DFT results

1. protactinium(V) chloride (space group C2/c), p-type transport: r2SCAN+SOC Seebeck coefficient at 300 K (doping 1e+18 per cm³) 629 μV/K, Seebeck coefficient at 300 K (doping 1e+19 per cm³) 431 μV/K, Seebeck coefficient at 300 K (doping 1e+20 per cm³) 241 μV/K
2. molybdenum dinitride (space group P6_3/mmc), electron transport: HSE06+SOC Seebeck coefficient at 300 K (doping 1e+18 per cm³) -655 μV/K, Seebeck coefficient at 300 K (doping 1e+19 per cm³) -456 μV/K, Seebeck coefficient at 300 K (doping 1e+20 per cm³) -259 μV/K, Seebeck coefficient at 300 K (doping 1e+21 per cm³) -81 μV/K
3. cubic sodium tetraselenophosphate, electron transport: HSE06+SOC Seebeck coefficient at 300 K (doping 1e+18 per cm³) -406 μV/K, Seebeck coefficient at 300 K (doping 1e+19 per cm³) -215 μV/K, Seebeck coefficient at 300 K (doping 1e+20 per cm³) -69 μV/K
4. zinc hexafluoroantimonate (space group P-1), electron transport: r2SCAN+SOC Seebeck coefficient at 300 K (doping 1e+18 per cm³) -443 μV/K, Seebeck coefficient at 300 K (doping 1e+19 per cm³) -250 μV/K, Seebeck coefficient at 300 K (doping 1e+20 per cm³) -90 μV/K, Seebeck coefficient at 300 K (doping 1e+21 per cm³) -19 μV/K
5. K3Ag3As2 (space group R-3m), p-type transport: r2SCAN+SOC Seebeck coefficient at 300 K (doping 1e+18 per cm³) 463 μV/K, Seebeck coefficient at 300 K (doping 1e+19 per cm³) 273 μV/K, Seebeck coefficient at 300 K (doping 1e+20 per cm³) 133 μV/K, Seebeck coefficient at 300 K (doping 1e+21 per cm³) 69 μV/K
6. Pb6Se5 (space group C2/m), electrons: HSE06+SOC Seebeck coefficient at 300 K (doping 1e+18 per cm³) -15 μV/K, Seebeck coefficient at 300 K (doping 1e+19 per cm³) -16 μV/K, Seebeck coefficient at 300 K (doping 1e+20 per cm³) -25 μV/K, Seebeck coefficient at 300 K (doping 1e+21 per cm³) -33 μV/K
7. GeAsS (space group Pnna), p-type transport: r2SCAN+SOC Seebeck coefficient at 300 K (doping 1e+18 per cm³) 608 μV/K, Seebeck coefficient at 300 K (doping 1e+19 per cm³) 414 μV/K, Seebeck coefficient at 300 K (doping 1e+20 per cm³) 245 μV/K, Seebeck coefficient at 300 K (doping 1e+21 per cm³) 116 μV/K
8. Sr2Sb2O2Te3 (space group C2/m), p-type transport: r2SCAN+SOC (remark: The undoped crystal's own electrons and holes change the coefficient by 10 μV/K or more up to 10¹⁹ per cm³ at 600 K and up to 10¹⁹ at 900 K, and the second set's often at heavier doping and lower temperature too. Those values hang on the gap, and on giving electrons and holes the same relaxation time. r2SCAN usually makes a gap too narrow. HSE06 gives these bands a gap of 0.53 eV) Seebeck coefficient at 300 K (doping 1e+18 per cm³) 335 μV/K, Seebeck coefficient at 300 K (doping 1e+19 per cm³) 161 μV/K, Seebeck coefficient at 300 K (doping 1e+20 per cm³) 77 μV/K
9. WGe2 (space group I4/mmm), holes: r2SCAN+SOC (remark: The undoped crystal's own electrons and holes change the coefficient by 10 μV/K or more up to 10²¹ per cm³ at 300 K, up to 10²¹ at 600 K and up to 10²¹ at 900 K, and the second set's often at heavier doping and lower temperature too. Those values, of which some even have their sign reversed, hang on the overlap, and on giving electrons and holes the same relaxation time. HSE06 gives these bands no gap) Seebeck coefficient at 300 K (doping 1e+18 per cm³) -6 μV/K, Seebeck coefficient at 300 K (doping 1e+19 per cm³) -5 μV/K, Seebeck coefficient at 300 K (doping 1e+20 per cm³) -3 μV/K, Seebeck coefficient at 300 K (doping 1e+21 per cm³) 10 μV/K
10. Rb2KRhF6 (space group Fm-3m), p-type transport: r2SCAN+SOC (remark: The holes are so heavy that they may hop rather than move in bands, which the calculation assumes) Seebeck coefficient at 300 K (doping 1e+18 per cm³) 820 μV/K, Seebeck coefficient at 300 K (doping 1e+19 per cm³) 622 μV/K, Seebeck coefficient at 300 K (doping 1e+20 per cm³) 423 μV/K, Seebeck coefficient at 300 K (doping 1e+21 per cm³) 219 μV/K
11. epsilon-HfH2 (space group I4/mmm), electrons: HSE06+SOC Seebeck coefficient at 300 K (doping 1e+18 per cm³) -5 μV/K, Seebeck coefficient at 300 K (doping 1e+19 per cm³) -5 μV/K, Seebeck coefficient at 300 K (doping 1e+20 per cm³) -5 μV/K, Seebeck coefficient at 300 K (doping 1e+21 per cm³) -6 μV/K
12. Cu2InAlSeS3 (space group P1), electron transport: r2SCAN+SOC Seebeck coefficient at 300 K (doping 1e+18 per cm³) -277 μV/K, Seebeck coefficient at 300 K (doping 1e+19 per cm³) -110 μV/K, Seebeck coefficient at 300 K (doping 1e+20 per cm³) -31 μV/K
13. magnesium dimolybdate (space group P2_1), p-type transport: r2SCAN+SOC (remark: The holes are so heavy that they may hop rather than move in bands, which the calculation assumes) Seebeck coefficient at 300 K (doping 1e+18 per cm³) 828 μV/K, Seebeck coefficient at 300 K (doping 1e+19 per cm³) 630 μV/K, Seebeck coefficient at 300 K (doping 1e+20 per cm³) 431 μV/K, Seebeck coefficient at 300 K (doping 1e+21 per cm³) 228 μV/K
14. BaLaAlO4 (space group P212121), holes: HSE06+SOC Seebeck coefficient at 300 K (doping 1e+18 per cm³) 745 μV/K, Seebeck coefficient at 300 K (doping 1e+19 per cm³) 547 μV/K, Seebeck coefficient at 300 K (doping 1e+20 per cm³) 348 μV/K, Seebeck coefficient at 300 K (doping 1e+21 per cm³) 153 μV/K
15. SrMg2CrN4 (space group Pmn21), holes: r2SCAN+SOC Seebeck coefficient at 300 K (doping 1e+18 per cm³) 611 μV/K, Seebeck coefficient at 300 K (doping 1e+19 per cm³) 414 μV/K, Seebeck coefficient at 300 K (doping 1e+20 per cm³) 228 μV/K, Seebeck coefficient at 300 K (doping 1e+21 per cm³) 115 μV/K
16. ordered Ba0.5Sr1.5Si (space group Pmc2_1), p-type transport: r2SCAN+SOC (remark: The undoped crystal's own electrons and holes change the coefficient by 10 μV/K or more up to 10¹⁹ per cm³ at 600 K and up to 10²⁰ at 900 K, and the second set's often at heavier doping and lower temperature too. Those values, of which some even have their sign reversed, hang on the gap, and on giving electrons and holes the same relaxation time. r2SCAN usually makes a gap too narrow. HSE06 gives these bands a gap of 0.56 eV) Seebeck coefficient at 300 K (doping 1e+18 per cm³) 418 μV/K, Seebeck coefficient at 300 K (doping 1e+19 per cm³) 227 μV/K, Seebeck coefficient at 300 K (doping 1e+20 per cm³) 76 μV/K
17. Pb2O3 (space group R-3), holes: r2SCAN+SOC Seebeck coefficient at 300 K (doping 1e+18 per cm³) 675 μV/K, Seebeck coefficient at 300 K (doping 1e+19 per cm³) 476 μV/K, Seebeck coefficient at 300 K (doping 1e+20 per cm³) 279 μV/K, Seebeck coefficient at 300 K (doping 1e+21 per cm³) 92 μV/K
18. Li5Pt2H9 (space group I4/mcm), electron transport: r2SCAN+SOC (remark: The undoped crystal's own electrons and holes change the coefficient by 10 μV/K or more up to 10¹⁸ per cm³ at 300 K, up to 10¹⁹ at 600 K and up to 10²⁰ at 900 K, and the second set's often at heavier doping and lower temperature too. Those values hang on the gap, and on giving electrons and holes the same relaxation time. r2SCAN usually makes a gap too narrow. HSE06 gives these bands a gap of 0.78 eV) Seebeck coefficient at 300 K (doping 1e+18 per cm³) -273 μV/K, Seebeck coefficient at 300 K (doping 1e+19 per cm³) -196 μV/K, Seebeck coefficient at 300 K (doping 1e+20 per cm³) -60 μV/K
19. BaSbO(BO3) (space group Pnma), electron transport: r2SCAN+SOC Seebeck coefficient at 300 K (doping 1e+18 per cm³) -547 μV/K, Seebeck coefficient at 300 K (doping 1e+19 per cm³) -350 μV/K, Seebeck coefficient at 300 K (doping 1e+20 per cm³) -166 μV/K, Seebeck coefficient at 300 K (doping 1e+21 per cm³) -69 μV/K
20. cubic antiperovskite Ca3SiO, p-type transport: HSE06+SOC Seebeck coefficient at 300 K (doping 1e+18 per cm³) 377 μV/K, Seebeck coefficient at 300 K (doping 1e+19 per cm³) 193 μV/K, Seebeck coefficient at 300 K (doping 1e+20 per cm³) 68 μV/K
21. RbHoS2 (space group R-3m), p-type transport: r2SCAN+SOC Seebeck coefficient at 300 K (doping 1e+18 per cm³) 503 μV/K, Seebeck coefficient at 300 K (doping 1e+19 per cm³) 311 μV/K, Seebeck coefficient at 300 K (doping 1e+20 per cm³) 155 μV/K, Seebeck coefficient at 300 K (doping 1e+21 per cm³) 47 μV/K
22. ferruccite (sodium borofluoride) (space group Cmcm), electron transport: HSE06+SOC Seebeck coefficient at 300 K (doping 1e+18 per cm³) -434 μV/K, Seebeck coefficient at 300 K (doping 1e+19 per cm³) -241 μV/K, Seebeck coefficient at 300 K (doping 1e+20 per cm³) -84 μV/K
23. BeAl2SiN4 (space group I-42m), electron transport: HSE06+SOC Seebeck coefficient at 300 K (doping 1e+18 per cm³) -368 μV/K, Seebeck coefficient at 300 K (doping 1e+19 per cm³) -181 μV/K, Seebeck coefficient at 300 K (doping 1e+20 per cm³) -72 μV/K
24. Rh3InSnSe2 (space group R-3m), p-type transport: HSE06+SOC Seebeck coefficient at 300 K (doping 1e+18 per cm³) -19 μV/K, Seebeck coefficient at 300 K (doping 1e+19 per cm³) -19 μV/K, Seebeck coefficient at 300 K (doping 1e+20 per cm³) -17 μV/K, Seebeck coefficient at 300 K (doping 1e+21 per cm³) 19 μV/K
25. Ba4RhSbO8 (space group Cmmm), electron transport: r2SCAN+SOC (remark: The undoped crystal's own electrons and holes change the coefficient by 10 μV/K or more up to 10¹⁹ per cm³ at 600 K and up to 10¹⁹ at 900 K, and the second set's often at heavier doping and lower temperature too. Those values hang on the gap, and on giving electrons and holes the same relaxation time. r2SCAN usually makes a gap too narrow. HSE06 gives these bands a gap of 1.84 eV) Seebeck coefficient at 300 K (doping 1e+18 per cm³) -567 μV/K, Seebeck coefficient at 300 K (doping 1e+19 per cm³) -369 μV/K, Seebeck coefficient at 300 K (doping 1e+20 per cm³) -172 μV/K, Seebeck coefficient at 300 K (doping 1e+21 per cm³) -27 μV/K
26. magnesium silicon diphosphide (space group Pna2_1), electron transport: r2SCAN+SOC Seebeck coefficient at 300 K (doping 1e+18 per cm³) -581 μV/K, Seebeck coefficient at 300 K (doping 1e+19 per cm³) -386 μV/K, Seebeck coefficient at 300 K (doping 1e+20 per cm³) -210 μV/K, Seebeck coefficient at 300 K (doping 1e+21 per cm³) -75 μV/K
27. AgCdGaTe3 (space group Cm), p-type transport: r2SCAN+SOC (remark: The undoped crystal's own electrons and holes change the coefficient by 10 μV/K or more up to 10¹⁹ per cm³ at 600 K and up to 10¹⁹ at 900 K, and the second set's often at heavier doping and lower temperature too. Those values, of which some even have their sign reversed, hang on the gap, and on giving electrons and holes the same relaxation time. r2SCAN usually makes a gap too narrow. HSE06 gives these bands a gap of 0.61 eV) Seebeck coefficient at 300 K (doping 1e+18 per cm³) 395 μV/K, Seebeck coefficient at 300 K (doping 1e+19 per cm³) 224 μV/K, Seebeck coefficient at 300 K (doping 1e+20 per cm³) 107 μV/K, Seebeck coefficient at 300 K (doping 1e+21 per cm³) 24 μV/K
28. BaSr3Zr4O12 (space group Pm), electron transport: HSE06+SOC Seebeck coefficient at 300 K (doping 1e+18 per cm³) -485 μV/K, Seebeck coefficient at 300 K (doping 1e+19 per cm³) -293 μV/K, Seebeck coefficient at 300 K (doping 1e+20 per cm³) -143 μV/K, Seebeck coefficient at 300 K (doping 1e+21 per cm³) -58 μV/K
29. strontium dioxide (space group Pnma), p-type transport: r2SCAN+SOC Seebeck coefficient at 300 K (doping 1e+18 per cm³) 682 μV/K, Seebeck coefficient at 300 K (doping 1e+19 per cm³) 484 μV/K, Seebeck coefficient at 300 K (doping 1e+20 per cm³) 296 μV/K, Seebeck coefficient at 300 K (doping 1e+21 per cm³) 146 μV/K
30. SnSb2Te4 (space group R-3m), electron transport: r2SCAN+SOC (remark: The undoped crystal's own electrons and holes change the coefficient by 10 μV/K or more up to 10¹⁸ per cm³ at 300 K, up to 10¹⁹ at 600 K and up to 10²⁰ at 900 K, and the second set's often at heavier doping and lower temperature too. Those values, of which some even have their sign reversed, hang on the gap, and on giving electrons and holes the same relaxation time. r2SCAN usually makes a gap too narrow. HSE06 gives these bands a gap of 0.12 eV) Seebeck coefficient at 300 K (doping 1e+19 per cm³) -145 μV/K, Seebeck coefficient at 300 K (doping 1e+20 per cm³) -53 μV/K
31. mohite (dicopper tin trisulfide), electron transport: r2SCAN+SOC (remark: The undoped crystal's own electrons and holes change the coefficient by 10 μV/K or more up to 10¹⁸ per cm³ at 300 K, up to 10¹⁹ at 600 K and up to 10²⁰ at 900 K, and the second set's often at heavier doping and lower temperature too. Those values hang on the gap, and on giving electrons and holes the same relaxation time. r2SCAN usually makes a gap too narrow. HSE06 gives these bands a gap of 0.57 eV) Seebeck coefficient at 300 K (doping 1e+18 per cm³) -37 μV/K, Seebeck coefficient at 300 K (doping 1e+19 per cm³) -71 μV/K, Seebeck coefficient at 300 K (doping 1e+20 per cm³) -45 μV/K
32. Zr2Pt2InSb (space group I-42d), electrons: HSE06+SOC Seebeck coefficient at 300 K (doping 1e+18 per cm³) -591 μV/K, Seebeck coefficient at 300 K (doping 1e+19 per cm³) -393 μV/K, Seebeck coefficient at 300 K (doping 1e+20 per cm³) -199 μV/K, Seebeck coefficient at 300 K (doping 1e+21 per cm³) -48 μV/K